Calculated properties

Formula  Space group  Functional  Remark  Polycrystalline P-wave velocity [km s⁻¹]  Speed of sound (shear waves, polycrystal) [km s⁻¹]  Elastic-constant Debye temperature T$_{D}$ [K]  expt.
orthorhombic Cd1 Ir2 Y2  Immm, orthorhombic  DFT (PBEsol)  -  3.851  1.682  205.8  -
orthorhombic Al3 As3 In2 P2  Imm2, orthorhombic  DFT (PBEsol)  -  5.322  2.932  338.2  -
monoclinic Pd1 Pt3 Si4  Pm, monoclinic  DFT (PBEsol)  -  5.082  2.594  352.4  -
orthorhombic Al6 As1 P4 Sb1  C222, orthorhombic  DFT (PBEsol)  -  6.605  3.676  434.2  -
cubic Ca1 La2 Se4  Fd$\bar{3}$m, cubic  PET-MAD-S 1.6 (machine-learned potential)  -  3.371  1.110  115.8  -
orthorhombic Fe5 Ge1  Cmmm, orthorhombic  DFT (PBEsol)  doubtful: it relaxed to a cell whose proportions differ from the given one's by over 8%  5.795  3.060  457.5  -
marshite (CuI)  -  PET-OMAD-S (machine-learned potential)  -  3.397  1.594  179.3  longitudinal speed of sound 2.797 km/s (zincblende, single crystal, 300 K, Hill average of single-crystal constants, ultrasonic pulse), Debye temperature 181 K (zincblende)
cubic Cd6 N1 Si2  Fm$\bar{3}$m, cubic  PET-OMAD-S (machine-learned potential)  -  3.623  1.394  177.3  -
A15 Ta$_{3}$Au  -  EAM (force field)  -  3.884  1.756  221.1  -
orthorhombic C1 N2 Ta2 W1  Amm2, orthorhombic  DFT (PBEsol)  -  6.889  4.155  624.1  -
AuSnSb  F-43m  PET-OMat-S (machine-learned potential)  -  2.963  0.962  109.0  -
orthorhombic Mn2 Ni3 Pd3  Pmmm, orthorhombic  DFT (r2SCAN)  -  5.339  2.841  400.9  -